When Ga4Te5S in Cm is calculated with WC (remark: doubtful: it includes the strain energy of another functional's geometry), the energy of mixing from Ga2S3 and Ga2Te3 in the I41md structure is -7.864 meV/atom.